Simulation summary

AgZn<sub>2</sub>InSe<sub>4</sub> (No. 121); r2SCAN meta-GGA; unit cell volume 404.1 Å³; number of formula units Z 2